According to r²SCAN+rVV10, Cs2RbPaS4 [P2/m, monoclinic] has a mean Bader charge (Cs) of 0.80 e, a mean Bader charge (Rb) of 0.79 e, a mean Bader charge (Pa) of 2.35 e and a mean Bader charge (S) of -1.18 e.

At the r2SCAN meta-GGA level, ScRu3Sn2 [P-3m1, trigonal] shows a shear modulus of 102 GPa, a Young's modulus of 260 GPa, a Poisson ratio of 0.27, a density of 9.97 g/cm³, a hydrostatic bulk modulus of 190 GPa and a universal anisotropy index of 0.02.

According to r2SCAN meta-GGA, Ti4TaN4 [I4/m, tetragonal] has a states at the Fermi level per eV per atom of its element (Ti 3d) of 0.60, a states at the Fermi level per eV per atom of its element (Ta 5d) of 0.68 and a states at the Fermi level per eV per atom of its element (N 2p) of 0.086.

According to r2SCAN meta-GGA, Ni5RhPt4 [P4/mmm, tetragonal] has a mean Bader basin volume (Ni) of 10.0 Å³, a mean Bader basin volume (Rh) of 14.7 Å³ and a mean Bader basin volume (Pt) of 16.3 Å³.

According to r²SCAN+rVV10, P3121 BeF2(10-11) on I-42d CuGaSe2(110), fit 2 has a work of separation of 0.418 J/m², a shortest distance across of 2.01 Å and an interface dipole of -0.0525 eV.

At the DFT-LDA level, CuIn3P2Te2 [P-4m2, tetragonal] (remark: doubtful: so small a gap may close between the k-points) shows a computed band gap of 0.02 eV.

According to r²SCAN+rVV10 shifted to the HSE06 gap, TlCu2ZrCl8 [P-1, triclinic] has a computed onset above band gap of 0.07 eV, an onset of direct absorption at 10 per μm of 1.06 eV, a direct absorption at 589 nm of 1.4 per μm and an efficiency of an ideal solar cell 0.5 μm thick by direct absorption of 23.5 %.

At the r2SCAN meta-GGA level, Ca2RhIrSi2 [Ibam] shows a reflectance (450 nm) of 37 %, a reflectance (550 nm) of 50 %, a reflectance (633 nm) of 50 % and a reflectance (650 nm) of 50 %.

At the HSE06 hybrid DFT level, the (130) surface plane of magnesium ferrite [Cmcm, orthorhombic] (terminated by O over Mg, from the bulk band edges) shows a surface electron affinity of 3.36 eV.

According to r2SCAN meta-GGA, AuAg4 [I4/m] has a lowest optical phonon at the zone centre (negative if imaginary) of 84.77 cm⁻¹.

According to r2SCAN meta-GGA, Ca6CoN5 [P6_3/mcm, hexagonal] has a rms displacement at 298 K (Ca, c) of 0.087 Å, a rms displacement at 298 K (Ca, perpendicular to c) of 0.089 Å, a rms displacement at 298 K (Co, c) of 0.086 Å, a rms displacement at 298 K (Co, perpendicular to c) of 0.068 Å, a rms displacement at 298 K (N, c) of 0.105 Å and a rms displacement at 298 K (N, perpendicular to c) of 0.088 Å.

At the r2SCAN meta-GGA level, Ni9Al2Sn [P4/mmm, tetragonal] shows a reflectance (450 nm) of 59 %, a reflectance (550 nm) of 67 %, a reflectance (633 nm) of 68 % and a reflectance (650 nm) of 68 %.